DFT results

formula, symmetry, method, net moment [μB per formula unit]
orthorhombic SrIn2GeO6, "Cmc21, #36", r2SCAN, 0.00